Calculated properties

Crystal	Space group	Method	Result
orthorhombic CeCoInCl$_{6}$	Pnn2, orthorhombic	r2SCAN+U	unit cell volume 513.4 Å³; number of formula units Z 2; volume per atom 28.52 Å³
cubic K3Bi	Fm-3m	r²SCAN	unit cell volume (16 atoms) 637.4 Å³
orthorhombic Cu$_{2}$CdSiTe$_{4}$	Ama2, orthorhombic	r²SCAN	unit cell volume (Z = 4) 899.8 Å³; volume per atom 28.12 Å³
monoclinic WO$_{3}$	P2$_{1}$/c, monoclinic	r2SCAN+D4	unit cell volume 207.8 Å³; number of atoms in the cell 16